Computed values

1. monoclinic Ba$_{14}$Rh$_{3}$Au$_{6}$ intermetallic (Cm): r2SCAN meta-GGA DOS(E$_{F}$) 0.62 per eV per atom
2. rhombohedral sodium thorium neptunium sulfide Na$_{4}$ThNp$_{3}$S$_{8}$ (R$\bar{3}$m): r2SCAN meta-GGA DOS(E$_{F}$) 0.35 per eV per atom
3. trigonal Sr$_{2}$MgZn$_{6}$ intermetallic (P$\bar{3}$m1): r2SCAN meta-GGA DOS(E$_{F}$) 0.49 per eV per atom
4. rhombohedral Sr$_{3}$Ag$_{2}$In$_{7}$ intermetallic (R$\bar{3}$m): r2SCAN meta-GGA DOS(E$_{F}$) 0.39 per eV per atom
5. orthorhombic LaAu$_{2}$Zn intermetallic (Cmcm): r2SCAN meta-GGA DOS(E$_{F}$) 0.67 per eV per atom
6. La4Sn2C (I4/mmm): r2SCAN meta-GGA DOS(E$_{F}$) 0.12 per eV per atom
7. hexagonal lanthanum lead carbide La$_{5}$Pb$_{3}$C (P6$_{3}$/mcm): r2SCAN meta-GGA DOS(E$_{F}$) 0.74 per eV per atom
8. trigonal hafnium zirconium carbide HfZr$_{3}$C$_{2}$ (P$\bar{3}$m1): r2SCAN meta-GGA DOS(E$_{F}$) 0.55 per eV per atom